First-principles data

According to r2SCAN+rVV10, Pnnm CaCl2(010) on P63/mmc BN(0001) has a work of interfacial separation of 0.165 J m-2, a shortest interatomic distance across the interface of 3.38 Å and a potential step due to the interface dipole of 0.249 eV.
At the r2SCAN+U level, Ni2MnSnO6 [R3] shows a shortest Mn–O distance of 1.90 Å, a shortest Ni–O distance of 2.01 Å and a shortest Sn–O distance of 2.02 Å.
According to DFT-LDA, the Ni-Sn compound Ni₃Sn [Fm-3m] has a density of states within about 0.2 eV of the Fermi energy of 0.642 states/eV per atom and an average electron speed at the Fermi level of 5.013 10⁵ m/s.
According to r2SCAN meta-GGA, the La-Cu-Zn compound La₂Cu₃Zn₅ [Ibam] has a real part of the dielectric function at 633 nm of -10 and an imaginary permittivity ε″ at 633 nm of 16.
According to r2SCAN+rVV10, RaCeAs₂ (radium cerium arsenide) [R-3m] has a calculated direct band gap with SOC of 0.67 eV.
At the r2SCAN+D3(BJ)-ATM level, a neutral missing Nb atom (13-fold site) in Nb₂Te (niobium telluride) [P4/nmm] (24-atom supercell) shows a density of states within about 0.4 eV of the Fermi energy of 0.585 states/eV per atom.
According to r2SCAN meta-GGA, MgNi2Ga2 [P4/mbm] has an unscreened Drude plasma energy of 4.77 eV, a lowest principal unscreened plasma frequency of 4.44 eV, a lowest plasmon frequency of 13.95 eV, a localised surface plasmon Q factor (−ε_1/ε_2) for 633 nm light of 0.26, a total solar absorptance of an opaque surface of 42 % and a luminous transmittance of a 10 nm thick film of 27 %.
According to DFT (PBEsol), V3Au [Cmmm] has a resistivity ρ at 300 K of 40 micro-ohm cm.
According to r2SCAN+U+rVV10, C₃H₉Cl₃MnN₂O₂ [Pca2₁] has an antiferromagnetic-to-paramagnetic transition temperature of 4.3 K, a mean-field ordering temperature of 33 K, a Curie–Weiss temperature of -33 K, a width of the magnon spectrum of 3.4 meV and a spin-wave velocity along the fastest direction of 2.3 km s⁻¹.
According to r2SCAN meta-GGA, Sn₃Ge (tin germanide) [P-4m2] has a total magnetic moment per atom of 0.0 μB per atom.
According to HSE06 with spin–orbit coupling, mobile electrons in Sn₃S₄ (tin sulfide) [R-3m] has a maximum power factor per unit relaxation time (PF/τ) at room temperature of 0.92 ×10¹⁰ W/(m K² s), a maximum power factor per unit relaxation time (PF/τ) at 600 K of 0.95 ×10¹⁰ W/(m K² s) and a maximum power factor per unit relaxation time (PF/τ) at 900 K of 0.26 ×10¹⁰ W/(m K² s).
At the r2SCAN meta-GGA level, SrMgGe₂O₆ [C2/c] shows a c_V(298 K) of 0.524 J g⁻¹ K⁻¹.
At the r2SCAN meta-GGA level, Ca3MoO6 [P21/c] shows a compression modulus of 130 GPa.
According to r2SCAN meta-GGA, a (201) slab of Ca₃Bi₂O₇ (calcium bismuth oxide) [Cmc2₁] (half a layer of Bi termination above Ca) has a WF of 3.7 eV.
According to r2SCAN+rVV10, the (11-2) surface of Hg2In4Sn2SeS11 [C2/m] has an E_surf of 0.5 J m-2.
According to r2SCAN meta-GGA, rock-salt calcium monotelluride(100) surface [Fm-3m] has a surface ionisation energy of 4.9 eV.